{"compound": "La2Pd5Cu5", "space_group": "Pmmm, orthorhombic", "method": "DFT-r2SCAN", "occupation n_3d per Cu atom": 9.7, "occupied Cu 3d band centre relative to EF [eV]": -2.88}
{"compound": "PtCd5", "space_group": "Cmmm", "method": "DFT-PBEsol", "lowest optical-branch frequency at the BZ center (negative for an imaginary mode) [cm⁻¹]": 69.38}
{"compound": "SrMnIn3", "space_group": "Pm-3m, cubic", "system": "+2% [001] uniaxial strain", "method": "vdW-DF-cx", "largest local magnetic moment (spin contribution) [Bohr magnetons]": 2.728}
{"compound": "P-3m1 CaMg2As2(0001) on P63mc CdSe(0001)A", "method": "r2SCAN+rVV10 with HSE06 band edges", "valence band offset (CaMg2As2 relative to CdSe) [eV]": 1.00, "conduction band offset (CaMg2As2 relative to CdSe) [eV]": 1.38}
{"compound": "C22H26Br2N2O2", "space_group": "P-1", "method": "r2SCAN+rVV10 shifted to the HSE06 gap", "photon energy hν at the 1 per micron onset of direct absorption [eV]": 3.71, "calculated onset energy in excess of the band gap Eg [eV]": 0.07, "photon energy hν at the 10 per micron onset of direct absorption [eV]": 3.90, "absorption coefficient at 589 nm from direct transitions [per μm]": 0.00, "ideal solar cell efficiency η (thickness L = 0.5 μm, direct absorption) [%]": 0.5}
{"compound": "L12 Pd3Sn", "space_group": "Pm-3m", "method": "DFT-r2SCAN", "Pd-projected ⟨ωph⟩ [cm⁻¹]": 128, "Sn-projected ⟨ωph⟩ [cm⁻¹]": 118}
{"compound": "RbInAl2Cl8", "space_group": "R-3, rhombohedral", "method": "DFT-HSE06", "calculated electronic band gap [eV]": 5.10}
{"compound": "Sc2Ir5ZnSi2", "space_group": "P4/mbm", "method": "DFT-r2SCAN", "nearest-neighbour bond length d(Ir–Si) [Å]": 2.37, "nearest-neighbour bond length d(Sc–Si) [Å]": 2.64, "nearest-neighbour bond length d(Ir–Zn) [Å]": 2.66}
{"compound": "Zr6PdSe2", "space_group": "P-62m, hexagonal", "method": "N12", "volume per atom [Å3/atom]": 19.5}
{"compound": "HfPo", "space_group": "F-43m, cubic", "method": "DFT-r2SCAN", "DOS within ~0.2 eV of EF [states/eV per atom]": 1.924, "ΔE relative to the NiAs-type structure [meV atom⁻¹]": 793.6}
{"compound": "LaMgAl", "space_group": "Imma", "method": "DFT-r2SCAN", "Vzz at the La nucleus [×10²¹ V/m²]": 9.66, "η of the EFG at La": 0.84, "La NQCC (absolute value) [MHz]": 48.1, "highest ν_NQR(La) [MHz]": 9.52, "Vzz at the Mg nucleus [×10²¹ V/m²]": 0.39, "η of the EFG at Mg": 0.45}
{"compound": "La3Au3Sb4", "space_group": "I-43d", "system": "electrons", "method": "r2SCAN + spin-orbit coupling", "remark": "The undoped crystal's own electrons and holes change the coefficient by 10 μV/K or more up to 10¹⁸ per cm³ at 600 K and up to 10¹⁹ at 900 K, and the second set's often at heavier doping and lower temperature too. Those values hang on the gap, and on giving electrons and holes the same relaxation time. r2SCAN usually makes a gap too narrow. HSE06 gives these bands a gap of 0.77 eV", "peak τ-scaled power factor σS²/τ at 300 K under the constraint abs(S) ≥ 100 μV K⁻¹ [×10¹⁰ W/(m K² s)]": 12}
{"compound": "double perovskite La2ZnTiO6", "system": "electrons in the conduction band", "method": "r2SCAN + spin-orbit coupling", "Seebeck coefficient S at T = 900 K and doping concentration 1e+18 cm⁻³ [μV/K]": -839, "Seebeck coefficient S at T = 900 K and doping concentration 1e+19 cm⁻³ [μV/K]": -640, "Seebeck coefficient S at T = 900 K and doping concentration 1e+20 cm⁻³ [μV/K]": -442, "Seebeck coefficient S at T = 900 K and doping concentration 1e+21 cm⁻³ [μV/K]": -245}
{"compound": "Ba3Ge2N2 (11-1) surface", "space_group": "P2_1/m, monoclinic", "method": "DFT-r2SCAN", "surface energy [J/m²]": 0.61}
{"compound": "trigonal CaMg2Sb2(0001) grown on cubic BaSnO3(110)", "method": "r2SCAN+rVV10 with HSE06 band edges", "valence band offset (CaMg2Sb2 relative to BaSnO3) [eV]": 2.63, "conduction band offset (CaMg2Sb2 relative to BaSnO3) [eV]": 1.22}
{"compound": "LaPdAgSi2", "space_group": "I-4m2", "method": "DFT-r2SCAN", "occupation n_4d per Ag atom": 9.7, "occupied Ag 4d band centre relative to EF [eV]": -5.59, "occupation n_3p per Si atom": 3.0, "occupied Si 3p band centre relative to EF [eV]": -3.17}